First-principles data

[r2SCAN] ullmannite-type PdSbS: width of the hyperbolic range of photon energy = 0.00 eV, chroma C* = 8, lightness L* = 70, redness a* = 8, yellowness b* = -1, least plasma energy over polarisations = 2.42 eV
[r2SCAN] Li₂PbSn₂ (Cmmm, no. 65): width of the hyperbolic range of photon energy = 0.00 eV, chroma C* = 2, lightness L* = 92, redness a* = -1, yellowness b* = -1, least plasma energy over polarisations = 5.34 eV
[r2SCAN+rVV10] KTh₂Se₆ (I4/mmm, no. 139): width of the hyperbolic range of photon energy = 0.75 eV, chroma C* = 21, lightness L* = 65, redness a* = 3, yellowness b* = 21, least plasma energy over polarisations = 0.08 eV
[r2SCAN] SrIn₂Sn (P4/mmm, no. 123): width of the hyperbolic range of photon energy = 0.00 eV, chroma C* = 1, lightness L* = 90, redness a* = 1, yellowness b* = 0.00, least plasma energy over polarisations = 7.00 eV
[r2SCAN+rVV10] Na₂CaHg (Pmmn, no. 59): width of the hyperbolic range of photon energy = 0.00 eV, chroma C* = 4, lightness L* = 89, redness a* = -3, yellowness b* = 3, least plasma energy over polarisations = 3.63 eV
[r2SCAN] SrHg₂Sn₂ (C2/m, no. 12): width of the hyperbolic range of photon energy = 0.00 eV, chroma C* = 2, lightness L* = 82, redness a* = 1, yellowness b* = -2, least plasma energy over polarisations = 2.45 eV
[r2SCAN] Sr₂GeSiC₆ (P6̄m2, no. 187): width of the hyperbolic range of photon energy = 0.71 eV, chroma C* = 5, lightness L* = 78, redness a* = -4, yellowness b* = 2, least plasma energy over polarisations = 1.71 eV
[r2SCAN] WBeB (P6̄m2, no. 187): width of the hyperbolic range of photon energy = 0.00 eV, chroma C* = 10, lightness L* = 80, redness a* = -3, yellowness b* = 9, least plasma energy over polarisations = 6.41 eV
[r2SCAN] CaMgCd (Pnma, no. 62): width of the hyperbolic range of photon energy = 0.00 eV, chroma C* = 6, lightness L* = 91, redness a* = -1, yellowness b* = 6, least plasma energy over polarisations = 3.93 eV